Calculated properties

NiAs-type vanadium phosphide by r²SCAN -> total magnetization 0.00 μB per formula unit
ErPdSb (space group F-43m) by vdW-DF-cx+U (remark: other calculations of this phase find no net moment) -> net magnetic moment 3.00 μB/formula unit
NpGeTe (space group I4/mmm, tetragonal) by r2SCAN+rVV10 -> magnetic moment per formula unit 0.00 μB
CaTiIrO6 (space group P-31c) by r²SCAN -> net magnetic moment 0.00 μB/formula unit
Cs4NbSbS3 (space group R3m) by r2SCAN+rVV10 -> M_tot per f.u. 0.00 Bohr magnetons
Al2ReLi2 (space group R-3m, rhombohedral) by GGA-PBE -> net moment per formula unit 0.00 μB
FeAs3O6 (space group R3c, rhombohedral) by r2SCAN+U (remark: the magnetic order is undecided) -> magnetic moment 0.00 μB/formula unit
PVSe2Te2 (space group P2/m, monoclinic) by DFT-LDA -> total magnetic moment 0.00 μB/formula unit
copper(I) perrhenate (space group R3, rhombohedral) by r²SCAN -> magnetic moment 0.00 μB per formula unit
La2Ge2Te (space group R-3m, rhombohedral) by GGA-PBEsol -> total spin moment 0.00 μB per formula unit
Ga2Ge3N4 (space group P2_1, monoclinic) by r²SCAN -> magnetic moment 0.00 μB/formula unit
SrZrWN3 (space group P3m1) by GGA-PBEsol -> magnetic moment 0.00 μB per formula unit
BaLa11Sb4Te8 (space group P4/mmm) by r2SCAN+rVV10 -> net moment per formula unit 0.00 μB
LiTiCl3 (space group R3c) by r2SCAN+U+rVV10 -> net moment per formula unit 2.0 μB
Bi2La4O (space group I4/mmm, tetragonal) by r²SCAN -> total magnetic moment per formula unit 0.00 μB
Pt4CuAl3 (space group Pbam) by GGA-PBE -> total spin moment 0.00 μB per formula unit
Ti2NiO5 (space group Cmcm, orthorhombic) by PBE+U -> net moment 0.00 μB/formula unit
Cs2LiLaB2O6 (space group Pbcm, orthorhombic) by r²SCAN -> net moment per formula unit 0.00 μB
Li4B3C5 (space group Pmm2, orthorhombic) by GGA-PBEsol -> magnetic moment 0.00 μB per formula unit
Ir2Mn3Sb3 (space group Imm2, orthorhombic) by r²SCAN -> net moment 11.37 μB/formula unit
Ni3Cu3Pt2Fe2 (space group Pm, monoclinic) by WC (remark: another spin order may be lower) -> net moment 7.21 μB/formula unit
Ga2NiNd (space group Cmmm, orthorhombic) by r2SCAN+rVV10 (remark: 4f moments left out) -> magnetic moment per formula unit 0.00 μB
Ga3Ru4Ti (space group I4/mmm, tetragonal) by r²SCAN -> total magnetic moment 0.00 μB per formula unit
Bi2LaO4Br (space group P4/mmm, tetragonal) by r²SCAN -> total magnetic moment per formula unit 0.00 μB